Computed values

CuNiP2O7 (C2) by r2SCAN+U → mean phonon frequency ⟨ω⟩ for Cu atoms 169 cm-1, mean phonon frequency ⟨ω⟩ for Ni atoms 212 cm-1, mean phonon frequency ⟨ω⟩ for P atoms 641 cm-1, mean phonon frequency ⟨ω⟩ for O atoms 525 cm-1
TiW₂O₆ (P1̄, triclinic) by r2SCAN+U → K_0 225 GPa
Sc₅P₃ (P6₃/mcm, hexagonal) by r2SCAN → reflectance at 450 nm 36 %, reflectance at 550 nm 34 %, reflectance at 633 nm 43 %, reflectance at 650 nm 45 %
MgNi2Sn (P63/mmc), 119Sn Mössbauer spectrum by r2SCAN → Sn Mössbauer isomer shift with respect to CaSnO₃ or SnO₂ 1.38 mm/s, Sn quadrupole splitting 1.04 mm/s, tin electric field gradient (V_zz) -12.6 ×10²¹ V/m², η of the EFG at Sn 0.00
Zr(101̄0)/SnSe₂ monolayer junction by r2SCAN+rVV10 (remark: the sheet didn't stay whole) → unrelaxed W_sep 7.011 J m⁻², interfacial spacing 0.953 Å, contact work function 3.811 eV, vacuum level with the sheet relative to that without it 1.411 eV
(010) SnGeSeTe surface (Cc, monoclinic), 8.4 Å thick by HSE06 → E_vac − E_CBM 3.95 eV
TiVO₃ (R3c, rhombohedral) by r2SCAN+U → mean on-site interatomic force constant (IFC) for Ti 284 N/m, mean on-site interatomic force constant (IFC) for V 250 N/m, mean on-site interatomic force constant (IFC) for O 195 N/m
Y2Au2Sn (P4/mbm) by r2SCAN → imaginary dielectric function ε_2 (interband only) at 0.5 eV 39, imaginary dielectric function ε_2 (interband only) at 0.75 eV 48, imaginary dielectric function ε_2 (interband only) at 1 eV 37, imaginary dielectric function ε_2 (interband only) at 1.25 eV 29, imaginary dielectric function ε_2 (interband only) at 1.5 eV 24, imaginary dielectric function ε_2 (interband only) at 2 eV 23
Sr₃Cu₈Sn₄ (P6₃mc, hexagonal) by r2SCAN → average Sr Bader charge 1.33 e, average Cu Bader charge -0.24 e, average Sn Bader charge -0.51 e
Ag₂Al₂TeS₃ (C2, monoclinic) by r2SCAN + SOC → valence-band spin splitting Δ_v 110 meV, conduction-electron spin splitting 0.00 meV, conduction-band spin-splitting coefficient α 0.05 eV Å
SrThCl₆ (R3̄, rhombohedral) by MS0 → cell volume per atom 33.0 A^3/atom
cubic Xe(111) with a hexagonal Si₃N₄(101̄0) overlayer by r2SCAN+rVV10 with HSE06 band edges → ΔE_v (Si₃N₄ relative to Xe) -0.116 eV, ΔE_c (Si₃N₄ relative to Xe) -1.30 eV
ZnNi₈Co₃(PO₄)₈ (P1, triclinic) by r2SCAN+U → K_0 109 GPa
CoIrHf3Si4 (Cm) by PET-OMat-S (machine-learned potential) (remark: without LO-TO splitting) → ω_max(Γ) 472 cm-1
Nb5In2 (C2/m) by r2SCAN → indium electric field gradient (V_zz) -5.86 ×10²¹ V/m², η of the EFG at In 0.33, magnitude of e²qQ/h at the In site 109 MHz, maximum indium nuclear quadrupole resonance (NQR) frequency 18.1 MHz
InNaS (R3̄m, rhombohedral) by PET-OMat-S (machine-learned potential) → elastic stiffness c11 -25.11 GPa, elastic stiffness c12 41.43 GPa, elastic stiffness c13 12.83 GPa, elastic stiffness c33 75.06 GPa, elastic stiffness c44 -2.74 GPa
Ba2In2O5 (P4/mmm) by HSE06 + SOC → intrinsic carrier concentration at 900 K 7.1e+15 cm⁻³
Hf4CO (P21/c) by r2SCAN → modulus of rigidity (G) 108 GPa, Young's modulus of elasticity 271 GPa
CaBi (C2/m, monoclinic) by r2SCAN+rVV10 → magnitude of e²qQ/h at the Bi site 966 MHz, maximum bismuth nuclear quadrupole resonance (NQR) frequency 161 MHz
Ba₂CoBr₆ (P2₁/c, monoclinic) by r2SCAN+U+rVV10 → avg. Bader vol. (Ba) 26.7 Å3, avg. Bader vol. (Co) 11.7 Å3, avg. Bader vol. (Br) 36.0 Å3
Y6ZnSn2 (P-62m) by r2SCAN → slope of ln(magnetic moment) vs. ln(volume) 0.10, bulk modulus B 59.0 GPa
Ba₂Cu₂O₅ (Pna2₁, orthorhombic) by r2SCAN shifted to the HSE06 gap → computed E_onset − E_g 0.15 eV, absorption threshold for vertical transitions at α = 10 μm⁻¹ 2.79 eV, 589 nm absorption coefficient due to k-conserving transitions 0.00 per μm, limiting efficiency of a 0.5-micrometre-thick solar cell based on the direct absorption spectrum 8.1 %
Ce2SiO4Se (Pbcm) by r2SCAN+U → elastic constant C11 201 GPa, elastic constant C12 76.9 GPa, elastic constant C13 54.0 GPa, elastic constant C22 173 GPa, elastic constant C23 66.2 GPa, elastic constant C33 184 GPa
Sb₂OF₈ (C2/m, monoclinic) by r2SCAN → r2SCAN E_g w/o SOC 3.10 eV